Computed values

At the r2SCAN+rVV10 level, ordered AuSe₀.₅S₀.₅ [#8] (at T = 600 K) shows a median phonon group velocity (heat-carrying modes, κ_max direction) of 1.5 km/s and a median lifetime of the phonons responsible for heat conduction along the easiest heat-flow direction of 11 ps.

According to r2SCAN+rVV10, Nb₃Te₄ [#176] (at T = 600 K) has a median phonon group velocity (heat-carrying modes, κ_max direction) of 1.7 km/s and a median lifetime of the phonons responsible for heat conduction along the easiest heat-flow direction of 6.0 ps.

According to r2SCAN+rVV10, trigonal Se [#152] (at T = 300 K) has a median heat-carrier speed in the least thermally conductive direction of 0.95 km/s and a median relaxation time of heat-carrying phonons along the lowest-κ direction of 6.5 ps.

At the r²SCAN level, Cu₃Nb₂O₈ [#2] (at T = 600 K) shows a median phonon group velocity (heat-carrying modes, κ_max direction) of 2.2 km/s and a median lifetime of the phonons responsible for heat conduction along the easiest heat-flow direction of 5.1 ps.